First-principles data

[TM] CoHg2Ni [P4/mmm, #123] (remark: not the ground state): electronic DOS in a window of about ±0.2 eV centered on the Fermi energy = 0.493 states/eV per atom, average band velocity magnitude at EF = 5.361 10⁵ m/s, spin polarization P close to the Fermi level = -5.22 %, largest atomic spin magnetic moment = 1.597 μ_B
[GGA-PBEsol] CuSb [Fm-3m, #225]: electronic DOS in a window of about ±0.2 eV centered on the Fermi energy = 0.454 states/eV per atom, average band velocity magnitude at EF = 12.19 10⁵ m/s, isotropically averaged Drude plasma energy = 9.828 eV, product of resistivity and electron mean free path, averaged over directions = 6.426 10⁻¹⁶ Ω m²
[LAK] Y2BiO2 [I4/mmm], at 5 GPa: electronic DOS in a window of about ±0.2 eV centered on the Fermi energy = 0.110 states/eV per atom
[OFR2] HfS2Se2Ta [C2/m, #12], -1.5% (100) biaxial strain: electronic DOS in a window of about ±0.2 eV centered on the Fermi energy = 0.341 states/eV per atom
[r²SCAN] Cu2In3Ti3 [P-62m, #189]: electronic DOS in a window of about ±0.2 eV centered on the Fermi energy = 0.590 states/eV per atom, spin polarization P close to the Fermi level = -59.81 %, largest atomic spin magnetic moment = 0.261 μ_B
[rev-vdW-DF2] AgBa4Ge [C2/c, #15], (0 0 1) surface plane, thickness t = 12.3 Å: electronic DOS in a window of about ±0.2 eV centered on the Fermi energy = 1.063 states/eV per atom
[vdW-DF] LaCu3Sb2 [P-3m1]: electronic DOS in a window of about ±0.2 eV centered on the Fermi energy = 0.112 states/eV per atom
[HSEsol] AlNNb3 [Cmcm, #63], at the lattice parameters of Nb3GaN: electronic DOS in a window of about ±0.2 eV centered on the Fermi energy = 0.419 states/eV per atom